Ga3Sr4Ge (Pmm2, #25) | PBEsol | cell volume: 237.0 Å³ | number of atoms in the cell: 8